DFT results

Calculations on In5As3S3 [Pmm2, #25] with PBEsol yield a unit cell volume of 309.5 Å³, a number of atoms in the cell of 11 and a volume per atom of 28.13 Å³.
Calculations on PbGe [P63mc] with PBEsol yield a unit cell volume (Z = 2) of 126.0 Å³.
Calculations on cubic langbeinite Na2Mg2(SO4)3 with r2SCAN yield a unit cell volume (Z = 4) of 943.2 Å³.
With r²SCAN+rVV10, we obtain for LaAu3 [Pmmn, #59] a unit cell volume (Z = 2) of 176.0 Å³.
Calculations on KCN [Pmmn] with AM05 yield a unit cell volume of 140.2 Å³ and a number of formula units Z of 2.
Calculations on InSi [Cmcm, #63] with optB86b-vdW yield a unit cell volume of 178.3 Å³ and a number of atoms in the cell of 8.
With r2SCAN, we obtain for LaTi4Pd2 [R-3m, #166] a unit cell volume (hexagonal axes) of 420.4 Å³, a number of atoms in the cell of 21 and a volume per atom of 20.02 Å³.
With r²SCAN+U, we obtain for SrCu3Mn4O12 [Im-3] a unit cell volume (Z = 2) of 380.4 Å³ and a volume per atom of 9.510 Å³.
With HSE06, we obtain for Bi2CdSnO6 [R3, #146] a unit cell volume (hexagonal axes) of 442.8 Å³ and a number of formula units Z of 3.
Calculations on LiBaPtGe [P21/m, #11] with PBE yield a unit cell volume of 200.7 Å³ and a number of atoms in the cell of 8.
With r²SCAN+U, we obtain for MnRhTaO6 [P42nm, #102] a unit cell volume of 189.5 Å³ and a number of formula units Z of 2.
Calculations on InGaS2 [I222, #23] with PET-MAD-S 1.6 (machine-learned potential) yield a unit cell volume of 373.9 Å³, a number of formula units Z of 4 and a volume per atom of 23.37 Å³.
Calculations on La2Au3InGa4 [P-4m2, #115] with r2SCAN yield a unit cell volume of 213.1 Å³ and a number of formula units Z of 1.
Calculations on SnGe2SiO8 [Pm, #6] with PBEsol yield a unit cell volume of 116.2 Å³ and a number of formula units Z of 1.
With SevenNet-l3i5 (machine-learned potential), we obtain for TaSbS5 [I4mm] a unit cell volume of 547.4 Å³ and a number of formula units Z of 2.
With r²SCAN+rVV10, we obtain for In5Bi3 [I4/mcm, #140] a unit cell volume of 905.9 Å³ and a number of formula units Z of 4.
With r2SCAN, we obtain for Pd2AuGaO5 [C2/m] a unit cell volume (108 atoms) of 1327 Å³.
Calculations on HfSn2GeO8 [P2/m] with MACE-MPA-0 (machine-learned potential) yield a unit cell volume (Z = 1) of 142.8 Å³.
With PBEsol, we obtain for Ti3Nb2CN4 [R3m, #160] a unit cell volume (hexagonal axes, Z = 3) of 297.2 Å³.
Calculations on HfNiGe2Si2 [F222, #22] with SevenNet-0 (machine-learned potential) yield a unit cell volume (24 atoms) of 373.2 Å³.
With HSE06, we obtain for Zn3CoN [P4/mmm, #123] (remark: doubtful) a unit cell volume (Z = 1) of 63.60 Å³.
With r2SCAN, we obtain for Ba3Au4 [Cmcm, #63] a unit cell volume (Z = 4) of 860.2 Å³.
With PBE+D3(BJ), we obtain for SbVAs2Cl2 [P3m1] a unit cell volume of 124.4 Å³, a number of atoms in the cell of 6 and a volume per atom of 20.73 Å³.
With rigid-ion Morse (force field), we obtain for BaCaSn2O6 [P4/mmm, #123] a unit cell volume (10 atoms) of 134.8 Å³.